Computed values

Formula  Space group  Method  Average distance from the Ni site to its 12 nearest neighbors [Å]
Ni₅Si  C2/m, No. 12  r2SCAN  2.456